CaAl2C2 (space group P-3m1) by DFT (r2SCAN) → heat of formation -0.4 eV/atom
double perovskite barium manganese tungstate, (111)-oriented surface, top layer half a plane of Mn, then BaO₃ by r2SCAN+U → occupied surface-state energy referenced to the valence band top 0.22 eV, E_CBM − E_SS (lowest unoccupied surface state) 0.72 eV, tensile surface stress τ averaged over in-plane directions -0.1 N/m
Ti6CoGa2 (space group P-62m) by DFT (r2SCAN) → stiffness coefficient c11 217 GPa, stiffness coefficient c12 97.1 GPa, stiffness coefficient c13 83.2 GPa, stiffness coefficient c33 189 GPa, stiffness coefficient c44 73.6 GPa
LaNiRh4Sn2 (space group R-3m) by DFT (r2SCAN) → first-neighbor distance r(Ni–Rh) 2.49 Å, first-neighbor distance r(Rh–Sn) 2.63 Å, first-neighbor distance r(La–Rh) 3.09 Å
MnSiP5 (space group Cm) by DFT-PBEsol → computed band gap 0.1 eV
Sm₃Au₃Bi₄ (space group I4̄3d, #220), H interstitial defect, at the chemical potential limit most favorable to the defect by r2SCAN+rVV10 with HSE06 band edges → energy of defect formation with the Fermi level at the gap centre 1.50 eV
GeSi2O6 (space group C2/c), P on Si's site, in the growth that favours it most by r2SCAN with HSE06 band edges → energy of defect formation with the Fermi level at the gap centre -0.02 eV
La₆NiRu₂Cl₃ (space group C2/m, #12) by r2SCAN+rVV10 → L* (CIELAB colour) 69, color coordinate a* 1, CIE 1976 b* coordinate -1, C*_ab 1
GeSiS₃ (space group P2₁/c, #14), 600 K by r2SCAN+rVV10 → wavenumber below which vibrational modes carry 50% of the heat current 36 cm-1, wavenumber below which vibrational modes carry 90% of the heat current 253 cm-1
In₂TeS₂ (space group I4₁md, #109), holes in the valence band by r2SCAN + SOC → absolute Seebeck coefficient S(T = 900 K) at doping level N = 1e+18 cm⁻³ 787 μV K⁻¹, absolute Seebeck coefficient S(T = 900 K) at doping level N = 1e+19 cm⁻³ 588 μV K⁻¹, absolute Seebeck coefficient S(T = 900 K) at doping level N = 1e+20 cm⁻³ 390 μV K⁻¹, absolute Seebeck coefficient S(T = 900 K) at doping level N = 1e+21 cm⁻³ 195 μV K⁻¹
hexagonal Mn₅Si₃, (101̄1)-oriented surface, top layer half a plane of Mn, then MnSi, MnSi, MnSi, 2 Mn and MnSi by DFT (r2SCAN) → surface energy per unit area 1.9 J m-2
La₂MnSnSe₅ (space group Cmc2₁, #36) by r2SCAN+rVV10 → electron effective mass 0.83 m_e